Au3Ag intermetallic [No. 25], under an applied pressure of 3 GPa / DFT (r2SCAN) / a-axis lattice constant: 2.892 Å / unit-cell parameter b: 4.774 Å / c: 4.966 Å / ρ_calc: 16.92 g/cm^3 / average nearest-neighbor distance ⟨d_NN⟩: 2.870 Å / shortest Au–neighbor distance in the first coordination shell: 2.868 Å
Ca4Sb2N [I4/mmm] / r2SCAN+rVV10 / CIELAB lightness L*: 47 / CIELAB a*: -4 / CIELAB b*: -17 / CIELAB chroma C*: 17